Calculated properties

DFT (r2SCAN) run on KLiCeO3 (space group P2_1/m) finished: magnitude of CQ(Li) = 0.116 MHz, highest ν_NQR(Li) = 0.060 MHz, zz component of the Ce electric-field-gradient tensor in its principal axis system = 27.1 ×10²¹ V/m², EFG asymmetry parameter η at the Ce site = 0.02
DFT (r2SCAN) run on Sr2PdIn3 (space group P6_3/mmc) finished: magnitude of CQ(Pd) = 9.54 MHz, highest ν_NQR(Pd) = 2.86 MHz, zz component of the In electric-field-gradient tensor in its principal axis system = -8.02 ×10²¹ V/m², EFG asymmetry parameter η at the In site = 0.59, magnitude of CQ(In) = 150 MHz, highest ν_NQR(In) = 24.2 MHz
r2SCAN+rVV10 run on BaLaBr5 (space group C2/c) finished: magnitude of CQ(La) = 35.1 MHz, highest ν_NQR(La) = 7.35 MHz
DFT (r2SCAN) run on BaLu2Si3O10 (space group P21/m) finished: magnitude of CQ(Lu) = 1079 MHz, highest ν_NQR(Lu) = 217 MHz
DFT (r2SCAN) run on La3Ni6Ga2 (space group Im-3m) finished: magnitude of CQ(Ni) = 10.1 MHz, highest ν_NQR(Ni) = 5.10 MHz, zz component of the Ga electric-field-gradient tensor in its principal axis system = 1.77 ×10²¹ V/m², EFG asymmetry parameter η at the Ga site = 0.00, magnitude of CQ(Ga) = 7.30 MHz, highest ν_NQR(Ga) = 3.65 MHz
DFT (r2SCAN) run on Sr2CaPt4In3 (space group P-4m2) finished: magnitude of CQ(Ca) = 2.45 MHz, highest ν_NQR(Ca) = 0.525 MHz
DFT (r2SCAN) run on Ca2Ir4GeSi3 (space group P-4m2) finished: magnitude of CQ(Ge) = 25.4 MHz, highest ν_NQR(Ge) = 4.24 MHz
r2SCAN+rVV10 run on Pb2LaAgS4 (space group Cmcm) finished: magnitude of CQ(La) = 67.5 MHz, highest ν_NQR(La) = 14.3 MHz
DFT (r2SCAN) run on BaPdMoO6 (space group P312) finished: magnitude of CQ(Mo) = 2.73 MHz, highest ν_NQR(Mo) = 0.818 MHz, zz component of the O electric-field-gradient tensor in its principal axis system = 8.96 ×10²¹ V/m², EFG asymmetry parameter η at the O site = 0.29, magnitude of CQ(O) = 5.55 MHz, highest ν_NQR(O) = 1.64 MHz
r2SCAN+rVV10 run on C10H18CuN2O8 (space group P2_1/c) finished: magnitude of CQ(Cu) = 97.9 MHz, highest ν_NQR(Cu) = 49.1 MHz
DFT (r2SCAN) run on LaY4Sc (space group C2/m) finished: magnitude of CQ(Sc) = 7.15 MHz, highest ν_NQR(Sc) = 1.52 MHz
DFT (r2SCAN) run on Cr2N (space group P21/c) finished: magnitude of CQ(N) = 0.457 MHz, highest ν_NQR(N) = 0.427 MHz